Simulation summary

At the TASK level, ZnBe5As2Se3 (C2221) shows a theoretical excess of the least direct gap over the band gap in TASK of 0.01 eV. According to TASK, Zn2SiO4 (Pc) has a theoretical excess of the least direct gap over the band gap in TASK of 0.00 eV. According to TASK, AgAsO2 (Pbca) has a theoretical excess of the least direct gap over the band gap in TASK of 0.02 eV. According to TASK, In2GeS (I-42d) has a theoretical excess of the least direct gap over the band gap in TASK of 0.00 eV. At the TASK level, TiGaZnN3 (P21) shows a theoretical excess of the least direct gap over the band gap in TASK of 0.09 eV. At the TASK level, GaInCu2S4 (I-42m) shows a theoretical excess of the least direct gap over the band gap in TASK of 0.00 eV. At the TASK level, defect chalcopyrite HgGa2S4 (I-4) shows a theoretical excess of the least direct gap over the band gap in TASK of 0.00 eV. According to TASK, Ba2SnSe2S2 (Ama2) has a theoretical excess of the least direct gap over the band gap in TASK of 0.20 eV.